Computed values

AgCu (P4/mmm), -1.5% [110] uniaxial strain
functional: WC
density of states within about 0.2 eV of the Fermi energy: 0.290 states/eV per atom
Fermi-surface average of v_F: 9.941 10⁵ m/s